When Rh₂Si₃Bi (No. 164) is calculated with r2SCAN meta-GGA, the unit cell volume (Z = 12) is 1296 Å³.
We ran r2SCAN meta-GGA on Ta2VB4 (Immm) and found that its unit cell volume (14 atoms) is 137.4 Å³.
When GaInSSe (No. 8) is calculated with DFT-LDA, the unit cell volume (8 atoms) is 179.0 Å³ and the volume per atom is 22.38 Å³.
When BiPS₄ (No. 73) is calculated with DFT (PBE), the cell volume is 2442 Å³ and the number of formula units Z is 16.
When Hf₃O₄NCl (No. 164) is calculated with DFT (PBE), the cell volume V (Z = 2) is 248.2 Å³ and the volume per atom is 13.79 Å³.
When hexagonal close-packed Zn is calculated with DFT (PBEsol), the unit cell volume is 28.05 Å³ and the number of atoms in the cell is 2.
We ran r2SCAN meta-GGA on Sn₂RhLa₅ (No. 55) and found that its unit cell volume is 514.7 Å³ and its number of atoms in the cell is 16.
When TiCu₄S₄ (No. 121) is calculated with DFT (PBEsol), the unit-cell volume (18 atoms) is 300.5 Å³.